Calculated properties

Zn2Au2La (No. 139) by r²SCAN+SOC => unit cell volume (10 atoms) 207.3 Å³
Cu2AgNi3Sb2 (No. 160) by r2SCAN meta-GGA => unit cell volume (hexagonal axes) 346.1 Å³, number of formula units Z 3
AuNaCaGeS4 (No. 5) by DFT (PBEsol) => unit cell volume (Z = 2) 367.0 Å³
Ga2Pt2Ca (No. 139) by r2SCAN meta-GGA => unit cell volume 183.8 Å³, number of formula units Z 2, volume per atom 18.38 Å³
Hf2Te (C2/m) by PET-OMat-S (machine-learned potential) => unit cell volume (Z = 8) 579.8 Å³
ordered In0.75Ga0.25Sb (No. 215) by r²SCAN+rVV10 => unit cell volume (8 atoms) 264.3 Å³
Zn4AuY (No. 216) by r²SCAN+rVV10 => unit cell volume 402.6 Å³, number of atoms in the cell 24
Al4Ga4Fe4Sc (No. 139) by r2SCAN meta-GGA => unit cell volume (26 atoms) 370.8 Å³
MoCrB2 (No. 38) by DFT (PBEsol) => unit cell volume 73.79 Å³, number of formula units Z 2
AuCa2O2Cl (No. 166) by HSE06 hybrid DFT => unit cell volume (hexagonal axes) 343.0 Å³, number of atoms in the cell 18
Sn2MnZr6 (No. 189) by HISS => unit cell volume 192.5 Å³, number of formula units Z 1
AlIn2PAs2 (No. 119) by r2SCAN meta-GGA => unit cell volume (Z = 2) 306.7 Å³
Pb3CaSe4 (No. 221) by PET-OMAD-S (machine-learned potential) => unit cell volume 222.4 Å³, number of atoms in the cell 8, volume per atom 27.80 Å³
Hg2NiCo (No. 123) by HISS (remark: not the ground state) => unit cell volume (Z = 1) 63.49 Å³
BaSrTi2O6 (Pm) by MACE-MPA-0 (machine-learned potential) => unit cell volume (10 atoms) 128.9 Å³
Au4Mn3O8 (No. 10) by r²SCAN+U => unit cell volume 182.7 Å³, number of atoms in the cell 15, volume per atom 12.18 Å³
AuI (aurous iodide) (No. 138) by RPBE (remark: it relaxed far from the starting structure) => unit cell volume (8 atoms) 462.4 Å³
Pt6MoNb (No. 187) by r2SCAN meta-GGA => unit cell volume (8 atoms) 123.9 Å³, volume per atom 15.48 Å³
Ca2MgSi2O7 (P-421m) by r²SCAN0 => unit cell volume (24 atoms) 301.2 Å³, volume per atom 12.55 Å³
MnNi (No. 166) by HSE06 hybrid DFT => unit cell volume (hexagonal axes) 165.7 Å³, number of formula units Z 6, volume per atom 13.81 Å³
K2TlAsF6 (P1) by r2SCAN meta-GGA => unit cell volume 190.5 Å³, number of atoms in the cell 10, volume per atom 19.05 Å³
CuPdBaSi (No. 160) by r2SCAN meta-GGA => unit cell volume (hexagonal axes) 265.8 Å³, number of atoms in the cell 12, volume per atom 22.15 Å³
Al3IrHf2 (No. 166) by MACE-MPA-0 (machine-learned potential) => unit cell volume (hexagonal axes, Z = 3) 305.0 Å³, volume per atom 16.94 Å³
InGa2B2P5 (I-4m2) by DFT (PBEsol) => unit cell volume (Z = 2) 344.0 Å³